Compound, Space group, Functional, Result
Fe3Ni3O8, R-3m, DFT (r2SCAN), "cell volume V (hexagonal axes, Z = 3) 420.8 Å³"
niobium(V) oxide (Nb2O5), P4_2/m, BEEF-vdW, cell volume V (14 atoms) 195.0 Å³; volume per atom 13.93 Å³
Pd5NbMg4, P4/mmm, DFT (r2SCAN), cell volume V (10 atoms) 157.1 Å³
AlSc2As3, P-6m2, DFT (PBE), cell volume V 122.6 Å³; number of atoms in the cell 6
V2HfSiC4, P3m1, DFT (r2SCAN), cell volume V 96.77 Å³; number of formula units Z 1
La3ZnIn2, P-3m1, DFT (r2SCAN), cell volume V 357.7 Å³; number of atoms in the cell 12
Ti2Ca3O7, I4/mmm, hybrid DFT (HSE06), cell volume V (Z = 2) 286.1 Å³
Cd2TaHf3B6, P3m1, DFT (r2SCAN), cell volume V 150.1 Å³; number of formula units Z 1
Pb4SnS5, I4/mmm, DFT (PBEsol), cell volume V 506.2 Å³; number of atoms in the cell 20
GaInO3, R-3, DFT-LDA, cell volume V (hexagonal axes) 328.5 Å³; number of atoms in the cell 30
Na6O9Se2, Fm-3m, DFT (r2SCAN), cell volume V (68 atoms) 968.3 Å³
ordered BTa0.5Nb0.5O4, I-4m2, MACE-MPA-0 (machine-learned potential), cell volume V (24 atoms) 219.2 Å³; volume per atom 9.135 Å³
ordered Sn0.25Si0.75, P3m1, GFN1-xTB (tight binding), cell volume V (4 atoms) 96.51 Å³
Al2NP, P3m1, DFT-LDA, cell volume V 58.64 Å³; number of formula units Z 1; volume per atom 14.66 Å³
TlAsO3, P-31c, r2SCAN+rVV10, cell volume V 311.2 Å³; number of formula units Z 4
LaTiNbO6, P312, DFT (r2SCAN), cell volume V 121.6 Å³; number of atoms in the cell 9
ZnCd2BeTe4, Cm, DFT (PBEsol), cell volume V (Z = 2) 470.5 Å³
TaPd3, Pmmn, PET-OMat-S (machine-learned potential), cell volume V (8 atoms) 124.3 Å³
tetragonal SrTiO3, I4/mcm, DFT (r2SCAN), cell volume V (20 atoms) 238.4 Å³
Ti2HfSi2, I4/mmm, r2SCAN+rVV10, cell volume V (Z = 2) 163.2 Å³
VBaCsSe4, P2_1/m, r2SCAN+rVV10, cell volume V (Z = 2) 456.1 Å³; volume per atom 32.58 Å³
Cl, I4/m, rVV10, cell volume V (16 atoms) 468.3 Å³
TaMo2SbN2, P4mm, DFT (PBEsol), cell volume V (Z = 1) 79.57 Å³; volume per atom 13.26 Å³
TiVMoCo, F-43m, DFT (r2SCAN), cell volume V (Z = 4) 215.7 Å³
antimony triselenide (Sb2Se3), Pnma, PET-OMAD-S+D3(BJ) (machine-learned potential), cell volume V 491.5 Å³; number of formula units Z 4; volume per atom 24.58 Å³
InGa2PSb2, P3m1, DFT (PBEsol), cell volume V 165.6 Å³; number of formula units Z 1; volume per atom 27.61 Å³
tetragonal barium tungstate, -, hybrid DFT (HSE06), cell volume V 407.2 Å³; number of atoms in the cell 24
AlFeTi, P-3m1, DFT (r2SCAN), cell volume V (6 atoms) 81.84 Å³
NbTa2P3, Amm2, DFT (PBEsol), cell volume V (12 atoms) 186.1 Å³
ordered Sc0.5Al0.5N, P-4m2, DFT (r2SCAN), cell volume V (4 atoms) 49.58 Å³
Pb4SnSe2Te3, R-3m, DFT (r2SCAN), "cell volume V (hexagonal axes, 30 atoms) 964.6 Å³"
Zr6Ba2O13, C2/m, DFT (r2SCAN), cell volume V (Z = 2) 640.1 Å³